Computed values

## TbB₁₂ (space group No. 225)
r2SCAN, at 300 K with vibrations results
r2SCAN volume at room temperature including vibrational effects: 8.21 Å^3/atom

## zinc-blende AlP
r2SCAN, at 300 K with vibrations results
r2SCAN volume at room temperature including vibrational effects: 20.69 Å^3/atom